## TiAl5 [Cmmm]
DFT-r2SCAN results
volume: 15.8 Å³ per atom

## dolomite-type SrSn(BO3)2, at 300 K
DFT-r2SCAN results
lattice thermal conductivity: 7.6 W/(m K)
isotopically pure lattice thermal conductivity: 7.7 W/(m K)
lattice thermal conductivity in 100 nm grains: 5.0 W/(m K)
lattice thermal diffusivity: 3.4 mm²/s
isochoric heat capacity: 2.23 MJ/(m³ K)
heat capacity weighted anharmonic linewidth percent of frequency: 1.4

## Mg2MnSbO6 [P1]
r2SCAN+U results
mean Bader basin volume (Mg): 4.7 Å³
mean Bader basin volume (Mn): 8.1 Å³
mean Bader basin volume (Sb): 9.1 Å³
mean Bader basin volume (O): 13.3 Å³

## rutile GeO2, substitutional aluminum impurity at the germanium site
DFT-HSE06 results
net spin moment (charge 0): 1 μB
net spin moment (charge -1): 0 μB